Calculated properties

Sr2AgPuO6 [C2/m] by DFT-r2SCAN → formation energy relative to the convex hull 26 meV per atom, cohesive energy Ec 5.15 eV per atom, ρ_calc 6.88 g/cc, DFT+SOC formation energy -2.539 eV per atom
CsMn3O6 [C2] by r²SCAN+U → formation energy relative to the convex hull 0.0 meV per atom, ρ_calc 4.19 g/cc
Ca2VO4Cl [Pbcm] by DFT-r2SCAN → formation energy relative to the convex hull 0.0 meV per atom, cohesive energy Ec 5.77 eV per atom, ρ_calc 3.09 g/cc; vs measured: density 3.07 g/cm³ (spodiosite type, orthorhombic, X-ray)
Ba2As3O6Br [P21/m] by DFT-r2SCAN → formation energy relative to the convex hull 0.0 meV per atom, cohesive energy Ec 4.64 eV per atom, ρ_calc 4.57 g/cc
C9H18O5 [P21] by r²SCAN+rVV10 → formation energy relative to the convex hull 150 meV per atom, cohesive energy Ec 4.36 eV per atom, ρ_calc 1.50 g/cc
huntite-type HoAl3(BO3)4 by DFT-r2SCAN (remark: 4f levels left out) → formation energy relative to the convex hull 0.0 meV per atom, ρ_calc 4.46 g/cc
Na3Ba2NpS6 [C2/m] by r²SCAN+rVV10 → formation energy relative to the convex hull 61 meV per atom, cohesive energy Ec 4.38 eV per atom, ρ_calc 4.07 g/cc, DFT+SOC formation energy -1.789 eV per atom
AcSbO2Se [Cmcm] by DFT-r2SCAN → formation energy relative to the convex hull 0.0 meV per atom, cohesive energy Ec 5.12 eV per atom, ρ_calc 7.71 g/cc, DFT+SOC formation energy -2.254 eV per atom
GeS [R3m] by r²SCAN+rVV10 → formation energy relative to the convex hull 97 meV per atom, cohesive energy Ec 3.77 eV per atom, ρ_calc 4.23 g/cc; vs measured: GeS (Pnma): cohesive energy 715 kJ/mol (heats of formation); GeS (amorphous): density 3.31 g/cm³
Sm3FeO6 [Cmc21] by r²SCAN+U (remark: 4f levels left out) → formation energy relative to the convex hull 9 meV per atom, ρ_calc 6.99 g/cc, total magnetization excluding 4f moments 5 μB per formula unit
MoO(PO4) [Fdd2] by r²SCAN+U → formation energy relative to the convex hull 80 meV per atom, ρ_calc 3.88 g/cc; vs measured: MoO(PO4) (P4/n): density 4.06 g/cm³ (single crystal, directly measured density)
LaWN3 [C2/c] by DFT-r2SCAN → formation energy relative to the convex hull 34 meV per atom, cohesive energy Ec 6.44 eV per atom, ρ_calc 7.31 g/cc, DFT+SOC formation energy -1.175 eV per atom
Ba3Fe2O6 [I4/mmm] by r²SCAN+U → formation energy relative to the convex hull 0.0 meV per atom, ρ_calc 5.98 g/cc
Rb3La2PuTe6 [C2/m] by r²SCAN+rVV10 → formation energy relative to the convex hull 0.0 meV per atom, cohesive energy Ec 4.12 eV per atom, ρ_calc 5.36 g/cc, DFT+SOC formation energy -1.634 eV per atom
DySbI6 [C2] by r²SCAN+rVV10 (remark: 4f levels left out) → formation energy relative to the convex hull 3 meV per atom, ρ_calc 5.17 g/cc, DFT+SOC formation energy -0.969 eV per atom
KAg2CuTe2 [C2/m] by r²SCAN+rVV10 → formation energy relative to the convex hull 27 meV per atom, cohesive energy Ec 3.13 eV per atom, ρ_calc 6.22 g/cc, DFT+SOC formation energy -0.395 eV per atom